formula & space group & theory & result \\
\hline
MgSnN2 (magnesium tin nitride) & R-3m & DFT (PBEsol) & long-wavelength index of refraction (isotropic average) 2.581; optical anisotropy Δn (n_e − n_o) -0.202 \\
BPSe4 & I-4 & DFT (PBEsol) & long-wavelength index of refraction (isotropic average) 2.916 \\
HfPtSi & F-43m & DFT-LDA & long-wavelength index of refraction (isotropic average) 3.909; optical anisotropy Δn (n_e − n_o) 0.000 \\
YTaO4 (yttrium tantalate) & I4_1/amd & DFT (PBEsol) & long-wavelength index of refraction (isotropic average) 1.988; optical anisotropy Δn (n_e − n_o) 0.136 \\